PET-OMAD-S (machine-learned potential) predicts that YSi [P21/m] has a volume of the conventional unit cell of 84.19 Å³ and a number of formula units Z of 2.
MACE-MPA-0 (machine-learned potential) gives Cu3Ni3Sn2 [R3m, #160] a volume of the conventional unit cell (hexagonal axes) of 326.9 Å³, a number of atoms in the cell of 24 and a volume per atom of 13.62 Å³.
r2SCAN+U gives CuTiF6 [P21/c] a cell volume V (Z = 2) of 204.2 Å³.
rVV10 predicts that Cu2ZrS3 [P21/m] has a cell volume V of 236.4 Å³, a number of formula units Z of 2 and a volume per atom of 19.70 Å³.
r²SCAN predicts that AlC2RuTi4 [P-6m2, #187] has a conventional cell volume (Z = 1) of 105.5 Å³ and a volume per atom of 13.19 Å³.
r²SCAN gives CsAl2I7 [Pnma] a conventional cell volume (40 atoms) of 1843 Å³.
PBEsol gives AgF6Ru [R-3, #148] a volume of the unit cell (hexagonal axes, Z = 3) of 352.7 Å³.
HSE03 predicts that AlO4W [Cmmm, #65] has a unit cell volume of 118.3 Å³ and a number of atoms in the cell of 12.
rVV10 predicts that YBr3 [R-3] has a cell volume V (hexagonal axes, Z = 6) of 820.8 Å³.
r2SCAN-L predicts that AuNb [P4/mmm, #123] has a unit-cell volume of 35.25 Å³ and a number of atoms in the cell of 2.
r²SCAN gives IrLiSe2 [P-3m1, #164] a cell volume of 72.56 Å³, a number of atoms in the cell of 4 and a volume per atom of 18.14 Å³.
r²SCAN predicts that H9Li15N8 [Pc, #7] has a unit-cell volume of 505.6 Å³ and a number of atoms in the cell of 64.